orthorhombic KMn4(PO4)3 (space group Pnma) | r2SCAN+U | computed least direct gap 3.55 eV
IrAsTe (space group Pca21) | optB88-vdW | hole mass (harmonic mean over directions) 0.372 m_e
monoclinic Ta5W (space group C2/m) | r2SCAN | shear modulus 71 GPa | Young's modulus 193 GPa
orthorhombic cobalt monosilicide (space group Pnma), under uniaxial strain of +1% in the [010] direction | HSE06 | lowest optical phonon at the zone centre (negative if imaginary) -171.9 cm⁻¹